Within DFT (r2SCAN), CuIr₅S₈ in F4̄3m, cubic is found to have a net magnetic moment μ of 0.14 μB per atom.

Hf₅Ru₈In₅ in I4/m, tetragonal was studied in DFT (r2SCAN), where its net magnetic moment μ equals 0.00 μB per atom.

BaSr₅Ca₆ in Immm, orthorhombic was studied in DFT (r2SCAN), where its net magnetic moment μ equals 0.13 μB per atom.

Sc₂InN in P6₃/mmc, hexagonal was studied in DFT (PBEsol), where its net magnetic moment μ equals 0.00 μB per atom.

Mn₃Pt₄Ni in Cmmm, orthorhombic was studied in SOGGA, where its net magnetic moment μ equals 0.00 μB per atom.

Within DFT (r2SCAN), HfMo₆S₈ in R3̄, rhombohedral is found to have a net magnetic moment μ of 0.00 μB per atom.

MnFe2Rh9 in P4/mmm was studied in DFT (r2SCAN), where its net magnetic moment μ equals 0.41 μB per atom.

Within DFT (PBEsol), Hf₄NbFe₅ in P4/mmm, tetragonal (FM state) is found to have a net magnetic moment μ of 0.10 μB per atom.

cesium nickel trichloride in P6₃/mmc, hexagonal was studied in r2SCAN+U+rVV10, where its net magnetic moment μ equals 0.00 μB per atom.

Within DFT (r2SCAN), La6Fe9Al4As in I4/mcm is found to have a net magnetic moment μ of 0.00 μB per atom.

ZrTi₂Nb in Pmma, orthorhombic was studied in DFT (r2SCAN), where its net magnetic moment μ equals 0.00 μB per atom.

Within r2SCAN+U, rutile NiF2 in P42/mnm is found to have a net magnetic moment μ of 0.00 μB per atom.

Re₂BrCl₈ in C2/m, monoclinic was studied in r2SCAN+rVV10, where its net magnetic moment μ equals 0.00 μB per atom.

Within DFT (r2SCAN), hauerite (MnS2) in Pa-3 is found to have a net magnetic moment μ of 0.00 μB per atom.

SrMgCo(PO₄)₂ in P1̄, triclinic was studied in r2SCAN+U, where its net magnetic moment μ equals 0.00 μB per atom.

Within DFT (r2SCAN), Mn₂CuSn₂ in Pmma, orthorhombic is found to have a net magnetic moment μ of 0.00 μB per atom.